DFT results

We ran r²SCAN+rVV10 on Pm-3m Ti3AlN(110) on Pnma CaSnO3(001) (remark: this method failed a lab check: work of separation) and found that its work of separation (WoS) is 4.55 J/m^2.
When InSe(0001) (P-6m2) deposited on GaP(111)B is calculated with r²SCAN+rVV10, the work of separation (WoS) is 0.38 J/m^2, the minimum atom–atom distance between film and substrate is 2.53 Å and the interface dipole potential step ΔV is -0.69 eV.
When Fm-3m TiN(100) on P63/mmc Co(0001) is calculated with r²SCAN+rVV10, the work of separation (WoS) is 2.43 J/m^2, the minimum atom–atom distance between film and substrate is 2.04 Å and the contact potential difference Φ(film) − Φ(substrate) is -2.23 eV.
We ran r²SCAN+rVV10 on Ca(110) deposited on cubic ZnS(110) (remark: this method failed a lab check: work of separation) and found that its work of separation (WoS) is 1.82 J/m^2.